| crystal | space group | system | theory | ω_upper/ω_lower of the lowest phonon gap (r2SCAN, 1 if none) | ZPVE (r²SCAN) [meV/atom] | lattice vibrational entropy (r2SCAN, T = 298 K) [J/(mol K)] | mean vibration frequency of gold atoms with the r²SCAN meta-GGA [1/cm] | mean force constant of Au (r2SCAN) [N/m] | square root of the one-axis MSD of gold atoms at 0 K calculated with the r²SCAN functional [Å] |
|---|---|---|---|---|---|---|---|---|---|
| Sc2Au | Pnma, #62 | element: Au | r²SCAN, harmonic | 1.24 | 28.5 | 108.9 | 83 | 96 | 0.0344 |